Bi₄As₂Te₃ (P3̄m1, No. 164) by DFT (LDA) -> unit-cell volume (9 atoms) 267.7 Å³
Ga₂Na₅ (R3̄m, No. 166) by DFT-PBEsol -> unit-cell volume (hexagonal axes, 21 atoms) 534.3 Å³, volume per atom 25.44 Å³
MgBeGe₂As₄ (I4̄2m, No. 121) by PET-MAD-S 1.6 (machine-learned potential) -> unit-cell volume 356.3 Å³, number of formula units Z 2
Pb₈ZrHf₃ (Cm, No. 8) by PET-OMAD-S (machine-learned potential) -> unit-cell volume 589.3 Å³, number of formula units Z 2
AlYN₂ (R3̄m, No. 166) by DFT-PBEsol -> unit-cell volume (hexagonal axes, 12 atoms) 135.4 Å³
MnLiRbO₂ (P4̄m2, No. 115) by DFT-r2SCAN -> unit-cell volume (5 atoms) 81.00 Å³
TbNiAs (P63/mmc) by DFT-PBE -> unit-cell volume 111.1 Å³, number of atoms in the cell 6
ScY₃H₄ (P4̄3m, No. 215) by DFT-r2SCAN -> unit-cell volume (Z = 1) 132.7 Å³
IrLu₂O₆ (P4₂/mnm, No. 136) by DFT-r2SCAN -> unit-cell volume 231.3 Å³, number of atoms in the cell 18
MnCoRhSi (F-43m) by DFT-PBE -> unit-cell volume 198.1 Å³, number of formula units Z 4
TiMoPt6 (P4/mmm) by DFT-r2SCAN -> unit-cell volume (Z = 1) 122.8 Å³
AcKS₂ (I4₁/amd, No. 141) by r2SCAN+rVV10 -> unit-cell volume (16 atoms) 477.3 Å³
ordered PbSn₀.₅Ge₀.₅ (P4̄m2, No. 115) by MACE-MPA-0 (machine-learned potential) -> unit-cell volume 142.2 Å³, number of atoms in the cell 4
Rb3TlRe4Se10 (R3) by r2SCAN+rVV10 -> unit-cell volume (hexagonal axes) 4785 Å³, number of atoms in the cell 162, volume per atom 29.54 Å³
Hf5Rh4Zn (P4/mmm) by MACE-MPA-0 (machine-learned potential) -> unit-cell volume 176.3 Å³, number of formula units Z 1
Ca2HfO4 (Pbam) by DFT-r2SCAN -> unit-cell volume (14 atoms) 183.4 Å³
LiNb (Pmma, No. 51) by DFT-PBEsol -> unit-cell volume 68.31 Å³, number of formula units Z 2
Bi3TiNbO9 (I4mm) by DFT-r2SCAN -> unit-cell volume 367.4 Å³, number of formula units Z 2
Zn₄HgTe₅ (R3m, No. 160) by HSE06+D3 -> unit-cell volume (hexagonal axes) 861.6 Å³, number of formula units Z 3, volume per atom 28.72 Å³
AgCuNiSn (Ama2) by r2SCAN+rVV10 -> unit-cell volume 237.2 Å³, number of atoms in the cell 16
ordered GaAs₀.₈Sb₀.₂ (I4̄, No. 82) by DFT-r2SCAN -> unit-cell volume (20 atoms) 477.4 Å³, volume per atom 23.87 Å³
Sc₅TeS₅ (C2/m, No. 12) by DFT-r2SCAN -> unit-cell volume 455.4 Å³, number of formula units Z 2, volume per atom 20.70 Å³
NaRbTe (P4/nmm, No. 129) by r2SCAN+rVV10 -> unit-cell volume 219.7 Å³, number of formula units Z 2
CaOBr (C2/m, No. 12) by HSE06+D3 -> unit-cell volume (12 atoms) 264.3 Å³